Simulation summary

formula  symmetry  method  electron effective mass [m_e]
tetragonal Na$_2$GaF$_5$  P4/mmm  HISS  0.59
trigonal CsYSeS  P$\bar{3}$m1  r2SCAN+rVV10  0.51